Simulation summary

amorphous Si2N2O, Tl on Si's site, mean over sites | HSE06 (remark: this method missed its lab check in oxides; a learned potential made the glass; only 2 of 6 sites gave a value) | ε_vert(-1→0) − E_VBM 0.25 eV | vertical trap depth below the conduction band edge for q = -1 → 0 4.38 eV
TlYS2 (space group No. 166), carriers: holes | a thermal average over PBEsol's bands (fitted to HSE06's) | conductivity effective mass of holes from the HSE06 band structure 0.355 m_0
Ba2Cu2US5 (space group C2/m) | r2SCAN and HSE06 | high-frequency dielectric constant 6.05 | RI 2.46 | Δn 0.220 | sub-bandgap reflectance 0.178 | optical polarizability 35.1 Å³ per formula unit
Pt9AgGa2 (space group No. 123) | r²SCAN | Pt 5d partial density of states at the Fermi level per eV per Pt atom 0.99 | Ag 4d partial density of states at the Fermi level per eV per Ag atom 0.27 | Ga 4s partial density of states at the Fermi level per eV per Ga atom 0.23 | Ga 4p partial density of states at the Fermi level per eV per Ga atom 0.14
Na2Mg3SnAs4 (space group No. 8) | HSE06 | calculated energy band gap 0.28 eV
La2NiAg2 (space group No. 12) | r²SCAN | La 5d partial density of states at the Fermi level per eV per La atom 0.85 | La 4f partial density of states at the Fermi level per eV per La atom 0.076 | Ni 3d partial density of states at the Fermi level per eV per Ni atom 0.26 | Ag 4d partial density of states at the Fermi level per eV per Ag atom 0.038
orthorhombic potassium sulfate | r2SCAN+D4 (remark: the highest polar mode's) | zone-centre transverse optical phonon frequency 1168 cm-1
AgAsTeO6 (space group P-31c), O vacancy, in equilibrium with the phases into which the crystal would decompose | r2SCAN with HSE06 band edges (remark: further charges may be stable) | formation energy (charge 0, Fermi level at VBM) 1.44 eV
Ba2AuScO4 (space group No. 123) | r²SCAN | rms displacement of O along c at 298 K 0.097 Å | O RMS displacement ⊥ c at 298 K 0.112 Å
Ba2NiTe2F2 (space group No. 115) | HSE06 | largest sphere-integrated Ni moment magnitude 0.89 μB
InAlN (In content 12.5%)/GaN heterostructure (substrate: GaN(10−10)) | HSE06 + spin-orbit coupling (remark: this method failed a lab check: barrier for holes) | ΔEv (first layer relative to the second layer) -0.403 eV
RuRh5Ga6 (space group No. 71), Mössbauer signal from 99Ru nuclei | r²SCAN | Ru Mössbauer shift δ (w.r.t. Ru metal) -0.66 mm/s | quadrupole coupling eQV_zz at the Ru site 0.05 mm/s
Mg2TaN3 (space group No. 12) | r²SCAN | electron Fröhlich coupling constant 1.09 | electron polaron stabilization energy 86 meV | m*_pol (electron) 0.53 m_0 | Fröhlich polaron coupling constant for holes 1.43 | stabilisation energy of the hole polaron 113 meV | hole effective mass including the polaron correction 1.0 m_0
Ac3AgCo2O9 (space group No. 9) | r2SCAN+U | Ag-projected spin moment magnitude from a calculation with spin-orbit coupling 0.56 μB
orthorhombic thulium cobaltite | r2SCAN+U (remark: without LO-TO splitting) | top zone-centre optical mode 686 cm-1
LiHfNO (space group No. 59) | PBEsol (remark: doubtful: two programs disagree under PBEsol; without LO-TO splitting) | top zone-centre optical mode 619 cm-1
(0001)-oriented Ti3O surface (space group No. 149), outermost layer half a plane of O, subsurface 3 Ti | r²SCAN | average surface energy 1.95 J m⁻² | average tensile surface stress (τ11 + τ22)/2 0.3 N/m
AgFeSi2O6 (space group No. 15) | r2SCAN+U (remark: without LO-TO splitting) | top zone-centre optical mode 1034 cm-1
Sc3Si2 (space group No. 127) | r²SCAN | elongation ratio of the Wulff shape 1.01 | degree of flatness of the equilibrium particle shape 1 | relative area of the most exposed facet family in the Wulff construction 34 % | area-averaged γ of the equilibrium crystal shape (ECS) 1.47 J m⁻² | 5 nm particle formation energy -0.547 eV per atom | sphericity Ψ of the equilibrium particle shape 0.97
MgPdSn2 (space group No. 63) | r²SCAN | per-atom electron population of the occupied Pd(4d) states 9.4 | EF-referenced center of mass of the occupied Pd 4d partial DOS -3.86 eV | per-atom electron population of the occupied Sn(5s) states 1.5 | EF-referenced center of mass of the occupied Sn 5s partial DOS -7.51 eV | per-atom electron population of the occupied Sn(5p) states 2.9 | EF-referenced center of mass of the occupied Sn 5p partial DOS -3.64 eV
PtCu2Al (space group No. 123) | MACE-MPA-0 (machine-learned potential) | formation energy per atom -0.49 eV per atom
La2Ni4PdGe3 (space group P-4m2) | r²SCAN | per-atom electron population of the occupied Pd(4d) states 9.3 | EF-referenced center of mass of the occupied Pd 4d partial DOS -3.22 eV | per-atom electron population of the occupied Ge(4s) states 1.4 | EF-referenced center of mass of the occupied Ge 4s partial DOS -8.97 eV | per-atom electron population of the occupied Ge(4p) states 3.1 | EF-referenced center of mass of the occupied Ge 4p partial DOS -3.19 eV
Ag2PdO2 (space group Immm), on the r2SCAN structure | HISS | calculated minimum direct band gap 3.02 eV
amorphous Ti-Nb-Ga-Zr-O (cation ratio Ti:Nb:Ga:Zr = 67:17:9:7) | r2SCAN+rVV10 (remark: a learned potential made the glass) | harmonic phonon specific heat at 500 K 0.716 J/(g K) | harmonic phonon specific heat at 600 K 0.743 J/(g K)